First-principles data

compound & space group & measured & functional & result \\
\hline
β-magnesium pyrophosphate & #12 & Mg2P2O7 (monoclinic, P21/c): density = 3.058 g/cm³ & r2SCAN & shear modulus 70.3 GPa; E-modulus 179 GPa; ν 0.27; density 3.15 g/cm3; B 128 GPa; universal anisotropy index A^U 0.74 \\
Zn$_{2}$CdSiAs$_{2}$S$_{2}$ & #115 & - & r2SCAN & shear modulus 34 GPa; E-modulus 88 GPa \\
Bi2Te & P-3m1 & - & r2SCAN+rVV10 & shear modulus 20 GPa; E-modulus 50 GPa \\
TiCoAs (titanium cobalt arsenide) & #62 & - & r2SCAN & shear modulus 103 GPa; E-modulus 263 GPa; ν 0.27; density 7.57 g/cm3; B 194 GPa; universal anisotropy index A^U 0.09 \\
SrZnMnP$_{2}$O$_{8}$ & #2 & - & r2SCAN+U & shear modulus 39.3 GPa; E-modulus 102 GPa; ν 0.30; density 4.16 g/cm3; B 81.4 GPa; universal anisotropy index A^U 0.66 \\
intermetallic Hf$_{2}$RuAl$_{3}$ & #194 & - & r2SCAN & shear modulus 101 GPa; E-modulus 249 GPa; ν 0.23; density 8.94 g/cm3; B 155 GPa; universal anisotropy index A^U 0.12 \\
NbO$_{2}$I & #40 & - & r2SCAN+rVV10 & shear modulus 25 GPa; E-modulus 64 GPa \\
orthorhombic terbium manganite & - & bulk modulus = 188 GPa (orthorhombic, 298 K, Birch-Murnaghan fit, K0' free, high-pressure synchrotron XRD) & r2SCAN+U & shear modulus 78.9 GPa; E-modulus 206 GPa; ν 0.30; density 7.60 g/cm3; B 172 GPa; universal anisotropy index A^U 0.27 \\
NiRh4Zn2Ge & P4/mmm & - & r2SCAN & shear modulus 91.0 GPa; E-modulus 239 GPa; ν 0.31; density 10.6 g/cm3; B 214 GPa; universal anisotropy index A^U 0.30 \\
Hf$_{2}$GeSiO$_{8}$ & #12 & - & r2SCAN & shear modulus 104 GPa; E-modulus 271 GPa \\
CrMnSi2 & P21 & - & r2SCAN & shear modulus 130 GPa; E-modulus 320 GPa; ν 0.23; density 5.70 g/cm3; B 198 GPa; universal anisotropy index A^U 0.04 \\
Ti6PdBi & Pm-3 & - & r2SCAN & shear modulus 64.0 GPa; E-modulus 162 GPa; ν 0.27; density 7.25 g/cm3; B 118 GPa; universal anisotropy index A^U 0.12 \\